{"formula": "CaMn3O(PO4)3", "sg": "P21/m, no. 11", "case": "calculated at 300 K", "xc": "r2SCAN+U", "size of cubic forces relative to harmonic forces in per cent for classical thermal motion": 14, "percentage contribution of four-phonon processes to the scattering of heat-carrying phonons": 17, "coherences' conductivity κ_C as a percentage of total lattice thermal conductivity": 35}
{"formula": "In4As3P", "sg": "P-43m, no. 215", "case": "calculated at 300 K", "xc": "r2SCAN+rVV10", "size of cubic forces relative to harmonic forces in per cent for classical thermal motion": 18, "percentage contribution of four-phonon processes to the scattering of heat-carrying phonons": 34, "coherences' conductivity κ_C as a percentage of total lattice thermal conductivity": 1}
{"formula": "double perovskite Ba2ScTaO6", "sg": "Fm-3m, no. 225", "case": "calculated at 600 K", "xc": "DFT-r2SCAN", "size of cubic forces relative to harmonic forces in per cent for classical thermal motion": 20, "percentage contribution of four-phonon processes to the scattering of heat-carrying phonons": 14, "coherences' conductivity κ_C as a percentage of total lattice thermal conductivity": 13}
{"formula": "Ca2WN3", "sg": "P-1, no. 2", "case": "calculated at 600 K", "xc": "DFT-r2SCAN", "size of cubic forces relative to harmonic forces in per cent for classical thermal motion": 21, "percentage contribution of four-phonon processes to the scattering of heat-carrying phonons": 18, "coherences' conductivity κ_C as a percentage of total lattice thermal conductivity": 29}
{"formula": "Ca2P2Se6", "sg": "P21/c, no. 14", "case": "calculated at 300 K", "xc": "DFT-r2SCAN", "size of cubic forces relative to harmonic forces in per cent for classical thermal motion": 18, "percentage contribution of four-phonon processes to the scattering of heat-carrying phonons": 13, "coherences' conductivity κ_C as a percentage of total lattice thermal conductivity": 19}
{"formula": "GeP2S6", "sg": "R3, no. 146", "case": "calculated at 300 K", "xc": "r2SCAN+rVV10", "size of cubic forces relative to harmonic forces in per cent for classical thermal motion": 15, "percentage contribution of four-phonon processes to the scattering of heat-carrying phonons": 5, "coherences' conductivity κ_C as a percentage of total lattice thermal conductivity": 2}
{"formula": "CaW2O6", "sg": "C2/m", "case": "at 300 K", "xc": "r2SCAN+U", "size of cubic forces relative to harmonic forces in per cent for classical thermal motion": 15, "percentage contribution of four-phonon processes to the scattering of heat-carrying phonons": 5, "coherences' conductivity κ_C as a percentage of total lattice thermal conductivity": 4}
{"formula": "BeS", "sg": "P42/mnm, no. 136", "case": "calculated at 300 K", "xc": "DFT-r2SCAN", "size of cubic forces relative to harmonic forces in per cent for classical thermal motion": 17, "percentage contribution of four-phonon processes to the scattering of heat-carrying phonons": 5, "coherences' conductivity κ_C as a percentage of total lattice thermal conductivity": 0.00}
{"formula": "AgSnO(PO4)", "sg": "C2/c", "case": "at 600 K", "xc": "DFT-r2SCAN", "size of cubic forces relative to harmonic forces in per cent for classical thermal motion": 20, "percentage contribution of four-phonon processes to the scattering of heat-carrying phonons": 31, "coherences' conductivity κ_C as a percentage of total lattice thermal conductivity": 37}
{"formula": "Nd4O4Se3", "sg": "Amm2, no. 38", "case": "calculated at 600 K", "xc": "DFT-r2SCAN", "size of cubic forces relative to harmonic forces in per cent for classical thermal motion": 24, "percentage contribution of four-phonon processes to the scattering of heat-carrying phonons": 10, "coherences' conductivity κ_C as a percentage of total lattice thermal conductivity": 11}
{"formula": "NiFeTa4O12", "sg": "Cmmm, no. 65", "case": "calculated at 600 K", "xc": "r2SCAN+U", "size of cubic forces relative to harmonic forces in per cent for classical thermal motion": 20, "percentage contribution of four-phonon processes to the scattering of heat-carrying phonons": 22, "coherences' conductivity κ_C as a percentage of total lattice thermal conductivity": 26}
{"formula": "Hg6Si2O7", "sg": "C2/m, no. 12", "case": "calculated at 300 K", "xc": "DFT-r2SCAN", "size of cubic forces relative to harmonic forces in per cent for classical thermal motion": 16, "percentage contribution of four-phonon processes to the scattering of heat-carrying phonons": 29, "coherences' conductivity κ_C as a percentage of total lattice thermal conductivity": 17}
{"formula": "Ca4P6N12S", "sg": "I-43m, no. 217", "case": "calculated at 600 K", "xc": "DFT-r2SCAN", "size of cubic forces relative to harmonic forces in per cent for classical thermal motion": 17, "percentage contribution of four-phonon processes to the scattering of heat-carrying phonons": 27, "coherences' conductivity κ_C as a percentage of total lattice thermal conductivity": 35}
{"formula": "Na2Mg2P3O9N", "sg": "P213", "case": "at 600 K", "xc": "DFT-r2SCAN", "size of cubic forces relative to harmonic forces in per cent for classical thermal motion": 18, "percentage contribution of four-phonon processes to the scattering of heat-carrying phonons": 28, "coherences' conductivity κ_C as a percentage of total lattice thermal conductivity": 56}
{"formula": "AlCrF6", "sg": "R-3", "case": "at 300 K", "xc": "r2SCAN+U", "size of cubic forces relative to harmonic forces in per cent for classical thermal motion": 16, "percentage contribution of four-phonon processes to the scattering of heat-carrying phonons": 6, "coherences' conductivity κ_C as a percentage of total lattice thermal conductivity": 2}
{"formula": "Ba2Nb5O9", "sg": "P4/mmm", "case": "at 300 K", "xc": "DFT-r2SCAN", "size of cubic forces relative to harmonic forces in per cent for classical thermal motion": 14, "percentage contribution of four-phonon processes to the scattering of heat-carrying phonons": 6, "coherences' conductivity κ_C as a percentage of total lattice thermal conductivity": 3}